Calculated properties

monoclinic Cu2ScTe3 (C2/m) by r2SCAN+rVV10 → electric field gradient (EFG) Vzz at scandium nuclei -1.77 ×10²¹ V/m², asymmetry parameter of the electric field gradient at Sc 0.21, absolute value of eQV_zz/h at the scandium nucleus 9.42 MHz, highest-frequency Sc NQR line 2.01 MHz
tetragonal Pd5AgP (P4/mmm), (100) facet, terminated by half a layer of Pd2Ag, with Pd3P beneath by DFT-r2SCAN → work function 4.50 eV
monoclinic Co2O(PO4) (C2/c) by r2SCAN+U → volume per atom 10.8 Å³ per atom
cubic La2RuCu (Fm-3m) by DFT-r2SCAN → interband ε2 at 3 eV 20, interband ε2 at 5 eV 7.6
orthorhombic perovskite BaTiO3, +3% shear strain between [010] and [100] by DFT-HSE06 (remark: doubtful) → hole eff. mass (directional harmonic avg.) 1.390 m_0
tetragonal YPtAl6 (P4/mmm) by DFT-r2SCAN → bulk modulus B0 99 GPa
monoclinic Ca2YTh3Sb6 (C2/m), temperature: 1200 by PET-MAD, by classical dynamics at 300 K → coefficient of linear thermal expansion (CLTE) at 300 K from MD simulations using a universal machine-learning potential 10.8 ppm/°C
K4HfS4 (P-1) by r2SCAN+rVV10 → avg. Bader vol. (K) 22.6 Å^3, avg. Bader vol. (Hf) 15.2 Å^3, avg. Bader vol. (S) 41.7 Å^3
orthorhombic BaTb2O4 (Pnma), at 300 K by DFT-r2SCAN → force from third-order IFCs as % of that from second-order IFCs at classical thermal displacements 16, percent of heat-carrying phonon scattering due to four-phonon processes 6, percentage of κ_lat carried by phonon coherences 7
triclinic CuC2NH2Br (P-1), (1-10) facet, H-terminated, with H beneath, from the bulk band edges by r2SCAN+rVV10 → surface electron affinity 3.68 eV
KHCO2 (Cmcm) by DFT-r2SCAN → electron m* (∥ a) 1.7 m_0, b-axis electron effective mass 1.8 m_0, effective mass of electrons along the crystallographic c axis 2.9 m_0
Ag3NSeO3 (R3c) by DFT-r2SCAN → maximum longitudinal piezoelectric stress coefficient 0.80 C/m², maximum longitudinal piezoelectric coefficient d33* 18.6 pC/N, max. shear d coefficient 21.0 pC/N, abs(dh) 9.1 pC/N, maximum longitudinal piezoelectric voltage coefficient g33* 173 mV m/N, maximum k_t² 9.5 %
monoclinic Rb2SrP2O7 (C2/c), conduction electrons by r2SCAN+SOC → Seebeck coefficient at 300 K and a carrier concentration of 1e+18 cm⁻³ -400 uV/K, Seebeck coefficient at 300 K and a carrier concentration of 1e+19 cm⁻³ -210 uV/K, Seebeck coefficient at 300 K and a carrier concentration of 1e+20 cm⁻³ -69 uV/K
tetragonal YbOBr (P4/nmm) by PBEsol+U → strongest infrared line wavenumber 387 cm^-1, integrated molar absorption coefficient of the strongest IR band 1128 km/mol, sum of infrared (IR) band intensities 1471 km/mol, highest longitudinal-optic (LO) polar mode frequency 573 cm^-1
Ag2GaSn (P21/m) by DFT-r2SCAN → electric field gradient (EFG) Vzz at tin nuclei -8.95 ×10²¹ V/m², asymmetry parameter of the electric field gradient at Sn 0.14
O1-NiO2 (P-3m1), +0.75% uniaxial strain along [1-100] by rev-vdW-DF2 → volume per atom 9.9 Å³ per atom
orthorhombic Ta2P5 (Pnma) by DFT-r2SCAN → reflectivity (450 nm) 45 %, reflectivity (550 nm) 44 %, reflectivity (633 nm) 45 %, reflectivity (650 nm) 44 %
orthorhombic ordered Hf0.25Ti0.75N (Cmmm), (110) facet, terminated by half a layer of Ti, with 2 N beneath by DFT-r2SCAN → isotropic part of the surface stress tensor (positive for tension) -1.1 N/m
tetragonal TiVRu2Si4 (P4/mmm), on the lattice of TiVNi2Si4 by DFT-HSE06 → calculated VBM–CBM gap 0.00 eV
cubic Sc2O3 (Ia-3), nearest-neighbor H_{i}–Mg_{Sc} pair by DFT-HSE06 (remark: shallow levels aren't counted) → highest stable charge state q_max 1 e, most negative stable charge state -2 e
orthorhombic Na3Sr2EuBiSb2 (Amm2) by r2SCAN+rVV10 shifted to the HSE06 gap → long-wavelength refractive index 2.82, optical dielectric constant 7.94, refractive index n (λ = 589 nm) 3.08, zero-frequency electronic birefringence Δn(0) 0.062, birefringence (λ = 589 nm) 0.059, lowest photon energy with direct absorption coefficient α_dir ≥ 1 μm⁻¹ 1.17 eV
trigonal LaMnSbO6 (P312), at 300 K by r2SCAN+U → median free path ℓ of the phonons that carry heat 30 nm, median heat-carrier speed 2.9 km s⁻¹, median τph (heat carriers) 10 ps
TiN (001) on B-type pentoxide-type Ta2O5 (100) by r2SCAN+rVV10 (remark: this method failed a lab check: a work of adhesion's change between two substrates) → W_sep 1.04 J/m2, effective work of adhesion min(W_sep, 2γ_metal) 1.04 J/m2, Young's contact angle 115 degrees
AuInTe4 (C2/m) by DFT-HSE06 → calculated VBM–CBM gap 0.00 eV